Computed values

Sc2Ni3Pt3 [#47] | r2SCAN | energy above hull: 9 meV/atom | cohesive energy: 5.68 eV/atom | states at Fermi level: 0.55 per eV per atom | unenhanced Sommerfeld coefficient: 10.40 mJ/(mol K²) | density: 12.43 g/cm³ | formation energy with spin-orbit coupling: -0.787 eV/atom